Ba<sub>3</sub>Sc<sub>2</sub>PuO<sub>9</sub> (space group P-3m1) was studied in r2SCAN+U, where its atomic volume equals 14.8 Å^3/atom.

Within r²SCAN, La2Ta3O8S2 (space group Pnnm) is found to have an rms vibrational amplitude of lanthanum along a single axis at T = 298 K of 0.072 Å, an rms vibrational amplitude of tantalum along a single axis at T = 298 K of 0.060 Å, an rms vibrational amplitude of oxygen along a single axis at T = 298 K of 0.081 Å and an rms vibrational amplitude of sulfur along a single axis at T = 298 K of 0.080 Å.